crystal, space group, functional, heat capacity at constant pressure at 300 K by a learned potential [J/(mol K)]
orthorhombic YSi (yttrium silicide), Cmcm, "a learned potential, quasi-harmonic to first order, at constant pressure, on a structure that the potential relaxed and DFT didn't", 46.0
orthorhombic Na2CdO2 (sodium cadmium oxide), Pna21, "a learned potential, quasi-harmonic to first order, at constant pressure, on a structure that the potential relaxed and DFT didn't", 112.5
orthorhombic Ho2Yb7O10 (holmium ytterbium oxide), Cmcm, "a learned potential, quasi-harmonic to first order, at constant pressure, on a structure that the potential relaxed and DFT didn't", 422
rhombohedral Ti2Li2CO2, R-3m, "PET-OMAD, quasi-harmonic to first order, at constant pressure (on a structure that the potential relaxed and DFT didn't)", 126.0